Compound	Space group	Case	Method	Remark	Theoretical band gap Eg [eV]	experiment
K3MnH6	No. 225	-	HSE06	-	2.60	-
LiPrO2	P21/c	(001) surface, 5.5 Å film	PBEsol	-	0.00	-
Ru2NiAl	Fm-3m	-	PBEsol	-	0.00	-
AuBiO2	-	film with its surfaces parallel to the (001) planes, about 12 Å thick (on the ordered crystal's own axes), with Y for the outermost Bi	HISS	-	2.89	-
ErCuPb	No. 186	-	HSE06	4f levels left out	0.00	-
(010) BaN3Cl surface	No. 11	4.4 Å film	PBEsol+D3	-	4.62	-
ScCuSi	No. 194	-	r²SCAN	-	0.00	-
Ca8BiSb5	No. 82	-	HSE06	-	0.00	-
Al5GaP5As	No. 25	+4.5% shear strain between [001] and [010]	HSE12s	-	1.86	-
MgPtPdSi	Pmmm	-	optB88-vdW	-	0.00	-
PdB2O4	C2/c	-	vdW-DF2	-	0.00	-
Sb2Te2S	R-3m	-	evGW0	-	0.51	-
uvarovite (Ca3Cr2Si3O12)	-	-	vdW-DF2	-	2.36	-
Hf3N4	Pnma	-	r2SCAN+rVV10	-	0.23	Hf3N4 (cubic Th3P4 type, I-43d): band gap = 1.8 eV (nearly direct; spectroscopy combined with theory, soft X-ray spectroscopy)
CaMn3P2	No. 12	-	HSE06	-	0.00	-
Na2Hg2OsO6	No. 12	-	r²SCAN	-	0.98	-